* SrCa3S4 in P4/mmm, No. 123, ε_[110] = -1.5%, uniaxial: DFT-HSE06 lowest zone-center optical phonon frequency (negative if imaginary) 74.23 1/cm
* CoRuIr in Imm2: DFT-r2SCAN bare intraband plasma frequency ħω_p 6.90 eV, lowest unscreened intraband plasma energy over electric-field directions 6.55 eV, Q_LSP (−ε′/ε″) at 633 nm 0.35, solar absorptivity of the opaque material 26 %, light transmittance τv of a 10 nm layer 8 %, bandwidth of hyperbolic dispersion 0.00 eV